With mBEEF, we obtain for HgGaAsTe (No. 8) a DOS near EF (about ±0.4 eV) of 0.087 states/eV per atom.

Calculations on GdYCBr2 (No. 156) with r2SCAN+rVV10 yield a Bader volume averaged over Gd sites of 16.6 Å3, a Bader volume averaged over Y sites of 14.5 Å3, a Bader volume averaged over C sites of 20.9 Å3 and a Bader volume averaged over Br sites of 34.0 Å3.

With DFT (r2SCAN), we obtain for Zn4SeS3 (R3m) a shear modulus of 34.1 GPa, a Young's modulus (Y) of 88.9 GPa, a Poisson ratio (ν) of 0.30, a D_calc of 4.46 g/cm^3, a bulk modulus (K) of 74.7 GPa and a universal anisotropy index A^U of 0.88.

With DFT (r2SCAN), we obtain for AgPbF6 (No. 2) an average volume per atom of 15.3 A^3/atom.

With DFT (r2SCAN), we obtain for DySnSbO6 (P312) an average volume per atom of 13.1 A^3/atom.

Calculations on p-type carriers in monoclinic GeAs (No. 12) with r2SCAN+SOC (remark: The undoped crystal's own electrons and holes change the coefficient by 10 μV/K or more up to 10¹⁹ per cm³ at 900 K, and the second set's often at heavier doping and lower temperature too. Those values hang on the gap, and on giving electrons and holes the same relaxation time. r2SCAN usually makes a gap too narrow. HSE06 gives these bands a gap of 0.93 eV) yield a thermoelectric power (TEP) at 900 K with doping of 1e+18 per cubic centimetre of 109 μV K⁻¹, a thermoelectric power (TEP) at 900 K with doping of 1e+19 per cubic centimetre of 376 μV K⁻¹, a thermoelectric power (TEP) at 900 K with doping of 1e+20 per cubic centimetre of 205 μV K⁻¹ and a thermoelectric power (TEP) at 900 K with doping of 1e+21 per cubic centimetre of 60 μV K⁻¹.

Calculations on a hexagonal Co(0001)/cubic Mg2Sn(111) Schottky contact with r2SCAN+rVV10 with HSE06 band edges (remark: this method failed a lab check: a barrier's change between two metals on one substrate) yield an n-SBH of -0.18 eV and a p-SBH of 0.22 eV.

Calculations on RbCdCl2Br (P4/mmm) with r2SCAN+D3(BJ) yield a CBM effective mass of 0.25 m₀.

Calculations on YSc5Al3 (No. 193) with DFT (r2SCAN) yield an average partial charge on yttrium by Bader partitioning of 1.15 e, an average partial charge on scandium by Bader partitioning of 1.20 e and an average partial charge on aluminum by Bader partitioning of -2.39 e.

With DFT (r2SCAN), we obtain for LaYO2(O2) (No. 8) a formation energy of -3.16 eV/atom.

With DFT (r2SCAN), we obtain for K3Np(PO4)2 (No. 11) a local magnetic moment on Np of 3.47 μ_B.

Calculations on BaGeSb (P-6m2) with hybrid DFT (HSE06) yield a formation energy of -0.61 eV/atom.

With rVV10, we obtain for Hf4Te3SeH4I4 (No. 160) a formation energy of -0.88 eV/atom.

Calculations on Mn2Rh (No. 139) with DFT (r2SCAN) yield a maximum local magnetic moment of 3.80 μ_B, a spontaneous magnetization of 0.00 T, an abs(P(EF)) of 0.00 % and an energy of the lowest non-ferromagnetic order relative to the ferromagnetic state of -275 meV per magnetic atom.

With DFT (r2SCAN), we obtain for Th6AsSe2S3 (No. 12) a formation energy of -1.87 eV/atom.

With r2SCAN+rVV10 with HSE06 band edges, we obtain for the orthorhombic ScAlN2(110) [wurtzite (10-10)]/cubic Si(110) heterojunction, fit 2 a valence band offset ΔEv (positive if lower in Si) of -2.18 eV and a conduction band offset ΔEc (positive if lower in Si) of 0.910 eV.

With r2SCAN+rVV10, we obtain for C6H8KNO4 (No. 15) an energy above the convex hull of 360 meV per atom, a cohesive energy of the solid of 4.52 eV/atom and a D_calc of 1.65 g/cm^3.

With DFT (r2SCAN), we obtain for ZrNbB4 (No. 191) (remark: metallic, and in good metals electrons carry most of the heat) a carrier thermal conductivity at 300 K according to the Wiedemann–Franz law of 110 W m⁻¹ K⁻¹, a K/μ of 1.18, a longitudinal sound velocity of 9.41 km s⁻¹, a shear sound velocity of 5.94 km s⁻¹, an average elastic wave velocity vm of 6.53 km s⁻¹, a θD of 911 K and a minimum lattice thermal conductivity of 2.6 W m⁻¹ K⁻¹.

Calculations on CePdIn5 (No. 123) with DFT (r2SCAN) yield a Vzz(Pd) of -1.97 ×10²¹ V/m², a palladium electric field gradient (EFG) asymmetry parameter of 0.00, a Pd quadrupolar coupling constant CQ (absolute value) of 31.4 MHz and a max. NQR freq. (Pd) of 9.42 MHz.

With r2SCAN with HSE06 band edges, we obtain for a Zr-on-Y antisite defect in Y4Zr3O12 (No. 2) (site 2i at 0.39 0.7 0.87, in the growth that favours it most) (remark: further charges may be stable) a defect formation energy of the +1 charge state for EF at the valence band edge of -4.23 eV, a defect formation energy of the 0 charge state for EF at the valence band edge of 0.79 eV, a defect formation energy of the -1 charge state for EF at the valence band edge of 6.04 eV, a defect formation energy of the -2 charge state for EF at the valence band edge of 11.29 eV and a defect formation energy of the -3 charge state for EF at the valence band edge of 16.61 eV.

Calculations on Pb2HgS3 (No. 12) with r2SCAN+rVV10 yield a Vzz(Pb) of 8.02 ×10²¹ V/m².

Calculations on Rb6AuI2Br3 (C2/m) with r2SCAN+rVV10 yield an average volume per atom of 43.0 A^3/atom.

Calculations on I vacancy in CuC3NH4I (P-1) with DD-RSH-CAM yield a (+/0) donor level above the valence band of 2.84 eV, a (+/0) donor level below the conduction band of 0.52 eV, a (0/−) acceptor level above the valence band of 2.90 eV and a (0/−) acceptor level below the conduction band of 0.46 eV.

With GLLB-SC, we obtain for Zr2PbGeS6Se2 (No. 8) (+1% biaxial strain in the (100) plane) a theoretical smallest direct gap of 1.391 eV.

Calculations on a Se-for-S substitution (site 2 of 3) in a sheet of ordered WS1.5Te0.5 (16.7% Se) with DFT-PBEsol yield a theoretical largest spacing between adjacent energy levels near the Fermi level of 1.609 eV and a theoretical ε(lowest unoccupied) − ε(highest occupied) of 1.609 eV.

With MACE-MPA-0 (machine-learned potential), we obtain for Bi2Sn3P6 (R3m) an average volume per atom of 22.9 A^3/atom.

With r2SCAN+U, we obtain for Fe12O13 (No. 1) an rms vibrational amplitude of Fe in the a direction at 298 K of 0.073 Å, a Fe rms displacement from equilibrium along b, ⟨u_b²⟩^(1/2), at 298 K of 0.075 Å, an rms displacement of Fe along c at 298 K of 0.075 Å, an rms vibrational amplitude of O in the a direction at 298 K of 0.076 Å, an O rms displacement from equilibrium along b, ⟨u_b²⟩^(1/2), at 298 K of 0.078 Å and an rms displacement of O along c at 298 K of 0.078 Å.

Calculations on CuHg2GaSe4 (Fmm2) with DFT-PBEsol yield a ΔE relative to the I-4 configuration of 12.44 meV per atom.

Calculations on Hf3Co2In3 (No. 189) with DFT (r2SCAN) yield a reflectivity at 450 nm of 53 %, a reflectivity at 550 nm of 57 %, a reflectivity at 633 nm of 57 % and a reflectivity at 650 nm of 57 %.

With DFT (r2SCAN), we obtain for substitutional Si on the Ga site at the As-terminated Al(001)/GaAs(001) interface (1.56×10¹⁴ per cm²) (remark: the Fermi level reaches a band edge; an idealized interface; this method failed its lab check on Si and Ge) a Schottky barrier height for electrons of -0.02 eV and a ΦBp of 0.98 eV.

Calculations on CsNaZnTe2 (No. 15) with r2SCAN+rVV10 yield a formation energy of -0.96 eV/atom.

Calculations on the (0 0 1) surface of ScCrPd6 (No. 123) (CrPd-terminated, with 2 Pd beneath and, on the other side, terminated by 2 Pd, with ScPd beneath) with DFT (r2SCAN) yield a mean E_surf of 1.63 J/m2 and an average tensile surface stress (τ11 + τ22)/2 of 1.6 N/m.